First-principles data

CoPd5Si3 (Amm2) by DFT (PBEsol) -> cell volume 242.3 Å³, number of formula units Z 2, volume per atom 13.46 Å³
TaC2 (P6/mmm) by DFT (r2SCAN) -> cell volume (Z = 1) 27.55 Å³
Sr2NbSnO6 (P4/mmm) by DFT (PBE) -> cell volume (Z = 1) 139.5 Å³, volume per atom 13.95 Å³
montebrasite (LiAl(PO4)(OH)) by DFT (LDA) -> cell volume 155.3 Å³, number of atoms in the cell 18
LuYO3 (P3m1) by PET-OMat-S (machine-learned potential) -> cell volume 66.06 Å³, number of formula units Z 1
NiZnGe (F-43m) by DFT (r2SCAN) -> cell volume 174.8 Å³, number of atoms in the cell 12, volume per atom 14.57 Å³
PbSnS2 (P21/c, No. 14) by SevenNet-0 (machine-learned potential) -> cell volume (16 atoms) 428.2 Å³, volume per atom 26.76 Å³
Cs2CaZn2SeS3 (Cm, No. 8) by vdW-DF-C09 -> cell volume (Z = 2) 464.5 Å³, volume per atom 25.80 Å³
Y3Zn2Al (P4/mmm) by DFT (r2SCAN) -> cell volume 137.5 Å³, number of formula units Z 1, volume per atom 22.91 Å³
Mn2HgSeTe2 (P3m1, No. 156) by SevenNet-0 (machine-learned potential) (remark: not the ground state) -> cell volume 186.6 Å³, number of formula units Z 1
KBaSb2O6 (Fm-3m, No. 225) by r²SCAN+rVV10 -> cell volume (40 atoms) 550.4 Å³
Cd4Zn2Al (I4/mmm) by DFT (PBEsol) -> cell volume 278.3 Å³, number of atoms in the cell 14
Cu2GeTeS2 (Imm2, No. 44) by hybrid DFT (HSE06) -> cell volume (12 atoms) 255.0 Å³
ZrFeNi6 (P4/mmm, No. 123) by MACE-MPA-0 (machine-learned potential) -> cell volume 98.38 Å³, number of atoms in the cell 8, volume per atom 12.30 Å³
Cd3HgMgSe5 (Cm, No. 8) by PET-OMat-S (machine-learned potential) -> cell volume 1178 Å³, number of atoms in the cell 40
Zn3SnSe5 (C222, No. 21) by r²SCAN+rVV10 -> cell volume (108 atoms) 2648 Å³, volume per atom 24.52 Å³
Cu3Pd(P2O7)2 (P-1, No. 2) by r²SCAN+rVV10 -> cell volume 255.9 Å³, number of formula units Z 1
Ti4Os5Si (P4/mmm, No. 123) by DFT (PBEsol) -> cell volume 139.9 Å³, number of atoms in the cell 10, volume per atom 13.99 Å³
C11H12Cl2 (P-1, No. 2) by r²SCAN+rVV10 -> cell volume (Z = 2) 489.0 Å³, volume per atom 9.780 Å³
NaLi4Pa3Se8 (R-3m) by DFT (r2SCAN) -> cell volume (hexagonal axes, 48 atoms) 1143 Å³
Na2K2H3Cl (I4/mmm) by RPBE -> cell volume (16 atoms) 392.3 Å³
Ag3In2Sn3 (R-3m, No. 166) by r²SCAN+rVV10 -> cell volume (hexagonal axes) 543.7 Å³, number of atoms in the cell 24
SrMg3Cu2 (P6/mmm, No. 191) by DFT (r2SCAN) -> cell volume (6 atoms) 132.4 Å³
Co2NiGa3 (P4/mmm, No. 123) by MACE-MPA-0 (machine-learned potential) (remark: doubtful: it relaxed to a cell whose proportions differ from the given one's by over 8%) -> cell volume 72.72 Å³, number of formula units Z 1
Ti3Co3Ge2Si (P-62m, No. 189) by DFT (PBE) -> cell volume 121.5 Å³, number of atoms in the cell 9
SrCaAsI (Pmm2) by DFT (PBEsol) -> cell volume 172.9 Å³, number of formula units Z 1, volume per atom 43.24 Å³
AgCuIn4 (I422, No. 97) by r²SCAN+D3(BJ) -> cell volume (12 atoms) 245.7 Å³
BaSr3O4 (Cmmm, No. 65) by rigid-ion Morse (force field) -> cell volume 287.0 Å³, number of formula units Z 2
MgHgZn2Te3Se (P1) by DFT (r2SCAN) -> cell volume 238.2 Å³, number of formula units Z 1, volume per atom 29.77 Å³
Na2NiO2 (I4/mmm) by MACE-MPA-0 (machine-learned potential) (remark: doubtful: it relaxed to a cell whose proportions differ from the given one's by over 8%) -> cell volume (Z = 2) 201.4 Å³
MnRuPt2Ni4 (Pmm2, No. 25) by DFT (PBE) -> cell volume 103.4 Å³, number of formula units Z 1
TiGeSi (Fdd2) by PET-OMat-S (machine-learned potential) -> cell volume 364.0 Å³, number of formula units Z 8